First-principles data

Formula	Space group	Method	Result
TaNiAgAl	F-43m	DFT (r2SCAN)	unit-cell volume (16 atoms) 239.9 Å³; volume per atom 15.00 Å³
BaCaS2	R-3m	DFT (r2SCAN)	unit-cell volume (hexagonal axes) 334.7 Å³; number of formula units Z 3
Cs4TeS5	P21/m	DFT (r2SCAN)	unit-cell volume 900.6 Å³; number of formula units Z 2
A15 Mo3Ge	-	DFT (r2SCAN)	unit-cell volume 120.2 Å³; number of atoms in the cell 8
BaCuIn3	I-4m2	hybrid DFT (HSE06)	unit-cell volume 274.1 Å³; number of atoms in the cell 10
KNaY2F8	Pmmm	DFT (r2SCAN)	unit-cell volume 170.3 Å³; number of formula units Z 1
Pb4PtO6	R-3c	SevenNet-l3i5 (machine-learned potential)	unit-cell volume (hexagonal axes) 1179 Å³; number of formula units Z 6
La3Sb2Te	P-3m1	HSE12	unit-cell volume 207.1 Å³; number of formula units Z 1